Calculated properties

1. LuGaO3 (P63cm, no. 185): r2SCAN meta-GGA volume of the conventional unit cell (30 atoms) 354.1 Å³
2. TiCrC2 (R-3m): r2SCAN meta-GGA volume of the conventional unit cell (hexagonal axes, Z = 3) 113.2 Å³
3. NaTlIn2Se4 (P-6m2, no. 187): r²SCAN+rVV10 volume of the conventional unit cell (8 atoms) 202.6 Å³, volume per atom 25.33 Å³
4. TaSiP (P4/nmm, no. 129): r²SCAN+SOC volume of the conventional unit cell (6 atoms) 90.43 Å³, volume per atom 15.07 Å³